B1 F6 Rh1 (space group P21/c)
functional: r²SCAN
net magnetic moment: 0.00 μB/formula unit

N2 Sc1 Ta1 (space group P63/mmc)
functional: r²SCAN
magnetic moment: 0.00 μB/formula unit

B3 C1 Fe8 (space group P422)
functional: PBEsol
remark: another spin order may be lower
total spin moment: 13.30 μB/formula unit

Ca1 S2 Y1 (space group R-3m)
functional: r²SCAN
net moment: 0.00 μB/formula unit

NaAlTe2 (space group P-4m2)
functional: r²SCAN+rVV10
magnetic moment per formula unit: 0.00 μB

Ge4 Pd1 Ru7 (space group P-3m1)
functional: HISS
remark: another spin order may be lower
net magnetic moment: 2.74 μB/formula unit

PtTiO4 (space group Cmmm)
functional: r²SCAN
total magnetic moment: 0.00 μB per formula unit

AlRhCo2 (space group Pmmm)
functional: PBEsol
remark: another spin order may be lower
magnetic moment: 2.36 μB per formula unit

Al1 B4 Mg1 (space group P6/mmm)
functional: r²SCAN+rVV10
total magnetic moment: 0.00 μB/formula unit

BaCa2PtAu3 (space group Imm2)
functional: r²SCAN
magnetic moment: 0.00 μB/formula unit

Na1 O4 Ti1 W1 (space group P3m1)
functional: HSE06
remark: another spin order may be lower
magnetic moment: 0.81 μB per formula unit

As1 Hf4 Si3 Te4 (space group Pmm2)
functional: r²SCAN
magnetic moment: 0.00 μB/formula unit

Al9 Fe2 Y1 (space group I41/amd)
functional: r²SCAN
magnetic moment per formula unit: 0.00 μB

Fr1 Nb3 O8 (space group P21/m)
functional: HSE06
total magnetic moment: 0.00 μB/formula unit

MgFe2O4 (magnesium ferrite) (space group Imma)
functional: PBEsol
magnetic moment: 0.25 μB per formula unit

C2 La1 Os1 (space group Amm2)
functional: PBE
total magnetization per formula unit: 0.00 μ_B